DFT results

compound & symmetry & theory & result \\
\hline
Pt2 S1 Se1 Te2 & P3m1 & rev-vdW-DF2 & unit cell volume (6 atoms) 130.5 Å³; volume per atom 21.76 Å³ \\
InB6Sb7 & Fmm2 & PBE+D3 & cell volume 1345 Å³; number of atoms in the cell 56 \\
Nb & Im-3m & r2SCAN & cell volume (2 atoms) 35.99 Å³ \\
cubic perovskite CsCaF₃ & Pm-3m & r2SCAN & cell volume 92.10 Å³; number of atoms in the cell 5 \\